Simulation summary

Compound	Space group	Case	Theory	Remark	Result	expt.
Ca9CdO10	C2/m	In on Cd's site	r2SCAN with HSE06 band edges	-	N<sub>unpaired</sub> (q = +1) 0.00; N<sub>unpaired</sub> (q = 0) 1; N<sub>unpaired</sub> (q = -1) 0.00	-
CuMoO4	P-1	-	DFT (r2SCAN)	-	K<sub>0</sub> 80 GPa	CuMoO4 (α, P-1): bulk modulus 62 GPa (third-order Birch-Murnaghan fit, B' = 5.1, high-pressure powder XRD)
NbAgAu	P4/nmm	-	DFT (r2SCAN)	-	V<sub>zz</sub>(Nb) -1.83 ×10²¹ V/m²; electric field gradient asymmetry η at the niobium nucleus 0.00; abs(C<sub>Q</sub>) for Nb 14.1 MHz; highest zero-field quadrupole resonance frequency of the Nb nuclei 2.36 MHz; V<sub>zz</sub>(Ag) 0.99 ×10²¹ V/m²; electric field gradient asymmetry η at the silver nucleus 0.00	-
Ce<sub>2</sub>Mo<sub>2</sub>C<sub>3</sub>	C2/m	-	DFT (r2SCAN)	-	shear modulus 87 GPa; Young's modulus 217 GPa	-
HfZrSb	P4/nmm	-	DFT (r2SCAN)	-	computed energy gap 0.0 eV	-
ZnSnSb<sub>2</sub> (110) deposited on AgInTe<sub>2</sub> (110)	-	-	hybrid DFT (HSE06)	not checked against measurements	valence band offset ΔE<sub>v</sub> (positive if lower in the substrate) 0.54 eV; conduction band offset ΔE<sub>c</sub> (positive if lower in the substrate) 0.10 eV	-
cubic PbTiO3	Pm-3m	-	r2SCAN + spin-orbit coupling	-	valence-band spin splitting 0.00 meV; k-linear spin-splitting coefficient of the valence band 0.00 eV Å; conduction-band split-off energy 0.036 eV; energy separation of the spin-split conduction bands 0.00 meV; spin-splitting coefficient α for conduction electrons 0.00 eV Å	-
In<sub>5</sub>P<sub>4</sub>Sb	Imm2	-3.6% biaxial (100) strain at constant perpendicular cell length	GFN1-xTB (tight binding)	-	lowest q = 0 optical phonon frequency ν<sub>opt</sub> (minus sign if imaginary) -44.84 cm⁻¹	-
TlPuBr<sub>5</sub>	C2/c	-	r2SCAN+rVV10	-	net spin moment 0.6 Bohr magnetons per atom	-
Sr<sub>3</sub>Pd<sub>2</sub>Sn<sub>3</sub>	C2/m	-	DFT (r2SCAN)	-	real relative permittivity (n² − k²) at 633 nm -5.0; imaginary dielectric function ε<sub>2</sub>(633 nm) 12	-
Ba<sub>5</sub>Si<sub>2</sub>Te	I4/mcm	-	DFT (r2SCAN)	-	V<sub>zz</sub>(Si) 3.80 ×10²¹ V/m²; electric field gradient asymmetry η at the silicon nucleus 0.33; V<sub>zz</sub>(Te) 8.90 ×10²¹ V/m²; electric field gradient asymmetry η at the tellurium nucleus 0.00	-
Pnma GdAlO3(001) on R-3c LaAlO3(11-20)	-	-	r2SCAN+rVV10 with HSE06 band edges	4f levels left out	valence band offset ΔE<sub>v</sub> (positive if lower in the substrate) 0.0657 eV; conduction band offset ΔE<sub>c</sub> (positive if lower in the substrate) 1.66 eV	-
BaIn<sub>2</sub>Se<sub>4</sub>	Fddd	N at the Se position, 32h position, fractional coordinates 0.0, 0.09, 0.25	r2SCAN+rVV10 with HSE06 band edges	-	N<sub>unpaired</sub> (q = 0) 1; N<sub>unpaired</sub> (q = -1) 0.00	-
ZrNb<sub>2</sub>Ru<sub>3</sub>	Cmmm	-	DFT (r2SCAN)	-	V<sub>zz</sub>(Zr) -1.08 ×10²¹ V/m²; electric field gradient asymmetry η at the zirconium nucleus 0.88; abs(C<sub>Q</sub>) for Zr 4.58 MHz; highest zero-field quadrupole resonance frequency of the Zr nuclei 1.24 MHz; V<sub>zz</sub>(Nb) -0.33 ×10²¹ V/m²; electric field gradient asymmetry η at the niobium nucleus 0.55	-
CoPt<sub>3</sub>	Pmm2	-	DFT (r2SCAN)	-	J<sub>s</sub> 0.64 T; spin polarisation at the Fermi level -46 %	CoPt3 (Pm-3m): saturation magnetisation 0.377 T
NaAc<sub>2</sub>MnO<sub>6</sub>	P2<sub>1</sub>/c	-	r2SCAN+U	-	worst-axis ρ<sub>0λ</sub> 82.8 ×10⁻¹⁶ Ω m²; degree of transport spin polarisation 100 %	-